First-principles data

At the r2SCAN meta-GGA level, Y2Rh4GaSi3 (P-4m2, tetragonal) shows an ε2^inter(0.5 eV) of 67, an ε2^inter(0.75 eV) of 55, an ε2^inter(1 eV) of 38, an ε2^inter(1.25 eV) of 27, an ε2^inter(1.5 eV) of 20 and an ε2^inter(2 eV) of 12. At the r2SCAN meta-GGA level, Ni3IrB2 (C2/m) shows an ε2^inter(0.5 eV) of 78, an ε2^inter(0.75 eV) of 46, an ε2^inter(1 eV) of 34, an ε2^inter(1.25 eV) of 30, an ε2^inter(1.5 eV) of 26 and an ε2^inter(2 eV) of 18. At the r2SCAN meta-GGA level, LaCo4Cu (P-6m2, hexagonal) shows an ε2^inter(0.5 eV) of 71, an ε2^inter(0.75 eV) of 59, an ε2^inter(1 eV) of 43, an ε2^inter(1.25 eV) of 30, an ε2^inter(1.5 eV) of 27 and an ε2^inter(2 eV) of 21. At the r2SCAN meta-GGA level, Ca6Ni2Sn (Immm, orthorhombic) shows an ε2^inter(0.5 eV) of 45, an ε2^inter(0.75 eV) of 34, an ε2^inter(1 eV) of 25, an ε2^inter(1.25 eV) of 18, an ε2^inter(1.5 eV) of 17 and an ε2^inter(2 eV) of 14.